{"compound": "CuLi2Si", "space_group": "No. 216", "system": "wavelength: 532, thickness: 10", "method": "PBEsol", "CIELAB a*": 46, "yellowness (b*)": 33, "metric chroma (C*)": 57, "solar absorptance αs (flat surface) [%]": 28, "visible light transmittance of a film 10 nm thick [%]": 88, "hyperbolic bandwidth [eV]": 0.00}
{"compound": "Ag2Cu2Ga6O9", "space_group": "No. 11", "system": "wavelength: 808, thickness: 10", "method": "r2SCAN", "CIELAB a*": 25, "yellowness (b*)": 36, "metric chroma (C*)": 44, "solar absorptance αs (flat surface) [%]": 47, "visible light transmittance of a film 10 nm thick [%]": 83, "hyperbolic bandwidth [eV]": 0.57}
{"compound": "BaN6", "space_group": "No. 176", "system": "wavelength: 800, thickness: 10", "method": "PBEsol", "CIELAB a*": -42, "yellowness (b*)": 57, "metric chroma (C*)": 71, "solar absorptance αs (flat surface) [%]": 54, "visible light transmittance of a film 10 nm thick [%]": 90, "hyperbolic bandwidth [eV]": 0.30}
{"compound": "KNb3O7", "space_group": "No. 47", "system": "wavelength: 633, thickness: 200", "method": "PBEsol", "CIELAB a*": 17, "yellowness (b*)": 41, "metric chroma (C*)": 44, "solar absorptance αs (flat surface) [%]": 48, "hyperbolic bandwidth [eV]": 0.63}
{"compound": "Bi4Hg3Li2Pb", "space_group": "No. 123", "system": "wavelength: 633, thickness: 10", "method": "PBEsol", "CIELAB a*": 1, "yellowness (b*)": 2, "metric chroma (C*)": 2, "solar absorptance αs (flat surface) [%]": 11, "visible light transmittance of a film 10 nm thick [%]": 27, "hyperbolic bandwidth [eV]": 0.00}
{"compound": "CsCl-type PdY", "system": "wavelength: 633, thickness: 10", "method": "PBE", "CIELAB a*": 4, "yellowness (b*)": 16, "metric chroma (C*)": 16, "solar absorptance αs (flat surface) [%]": 42, "VLT of a 10 nm film [%]": 49, "hyperbolic bandwidth [eV]": 0.00}
{"compound": "Ba2S3Th", "space_group": "No. 164", "system": "wavelength: 633, thickness: 200", "method": "PBEsol", "CIELAB a*": -8, "yellowness (b*)": 3, "metric chroma (C*)": 9, "solar absorptance αs (flat surface) [%]": 60, "visible light transmittance of a film 200 nm thick [%]": 2, "hyperbolic bandwidth [eV]": 0.14}
{"compound": "CuGeMg", "space_group": "No. 129", "system": "wavelength: 300, thickness: 10", "method": "PBEsol", "CIELAB a*": 6, "yellowness (b*)": -19, "metric chroma (C*)": 20, "solar absorptance αs (flat surface) [%]": 40, "visible light transmittance of a film 10 nm thick [%]": 38, "hyperbolic bandwidth [eV]": 0.00}
{"compound": "PbMo2O6", "space_group": "P4/mmm", "system": "wavelength: 633, thickness: 10", "method": "PBEsol", "CIELAB a*": 13, "yellowness (b*)": -17, "metric chroma (C*)": 21, "solar absorptance αs (flat surface) [%]": 51, "visible light transmittance of a film 10 nm thick [%]": 87, "hyperbolic bandwidth [eV]": 0.40}
{"compound": "CaNbO3", "space_group": "Pnma", "system": "wavelength: 633, thickness: 10", "method": "r2SCAN", "CIELAB a*": 53, "yellowness (b*)": 27, "metric chroma (C*)": 59, "solar absorptance αs (flat surface) [%]": 48, "visible light transmittance of a film 10 nm thick [%]": 96, "hyperbolic bandwidth [eV]": 0.00}
{"compound": "BaSb3Te4", "space_group": "Pm-3m", "system": "wavelength: 633, thickness: 10", "method": "PBEsol", "CIELAB a*": 0.00, "yellowness (b*)": 5, "metric chroma (C*)": 5, "solar absorptance αs (flat surface) [%]": 15, "visible light transmittance of a film 10 nm thick [%]": 43, "hyperbolic bandwidth [eV]": 0.00}